Simulation summary

| Formula | Symmetry | System | Theory | Highest power factor normalised by the relaxation time at 300 K [×10¹⁰ W/(m K² s)] | Highest power factor normalised by the relaxation time at 600 K [×10¹⁰ W/(m K² s)] | Highest power factor normalised by the relaxation time at 900 K [×10¹⁰ W/(m K² s)] |
|---|---|---|---|---|---|---|
| chalcopyrite ZnSiP2 | I-42d | electrons | r²SCAN + SOC | 12 | 34 | 62 |